r2SCAN+rVV10 run on orthorhombic KLiAg₂Cl₄ [I222, #23] finished: electron effective mass along the a axis = 0.36 m_e, electron mass parallel to the b-axis = 0.43 m_e, electron effective mass me* along the c direction = 0.73 m_e
r2SCAN+rVV10 run on monoclinic C₄H₁₆Cd₂O₁₅S [C2/c, #15] finished: electron effective mass in a direction tilted 9 degrees from the perpendicular to the ab plane = 0.69 m_e, effective electron mass at 9° to the a direction = 0.93 m_e, electron mass parallel to the b-axis = 1.0 m_e